First-principles data

PET-OMat-S (machine-learned potential) run on Co2RhAl3 [No. 123] finished: unit cell volume (6 atoms) = 73.61 Å³
r²SCAN+rVV10 run on BaI3Br [No. 8] finished: unit cell volume = 415.3 Å³, number of formula units Z = 2, volume per atom = 41.53 Å³
HSE06 hybrid DFT run on Y4SiPTe2 [Imma] finished: unit cell volume (32 atoms) = 848.5 Å³
MACE-MPA-0 (machine-learned potential) run on Ti8LiPtCu2 [C2/m] finished: unit cell volume (24 atoms) = 371.4 Å³, volume per atom = 15.47 Å³
r2SCAN meta-GGA run on Fe8Co7Ni [No. 123] finished: unit cell volume (Z = 1) = 182.9 Å³
r2SCAN meta-GGA run on 15R-zinc sulfide [No. 160] finished: unit cell volume (hexagonal axes) = 587.2 Å³, number of formula units Z = 15
r2SCAN meta-GGA run on Rb2B2Se7 [No. 15] finished: unit cell volume = 1272 Å³, number of atoms in the cell = 44
r2SCAN meta-GGA run on HfTa2C [Cmmm] finished: unit cell volume = 128.2 Å³, number of atoms in the cell = 8, volume per atom = 16.02 Å³
PET-OMat-S (machine-learned potential) run on CSi3 [No. 10] finished: unit cell volume (8 atoms) = 121.6 Å³, volume per atom = 15.20 Å³
PBE+D3(BJ) run on LiMg2 [No. 194] finished: unit cell volume (6 atoms) = 121.9 Å³
HSE06 hybrid DFT run on CeRuAsO [No. 129] (remark: doubtful) finished: unit cell volume = 140.7 Å³, number of atoms in the cell = 8
LAK run on V2Ir3Ga [No. 123] finished: unit cell volume (Z = 1) = 84.66 Å³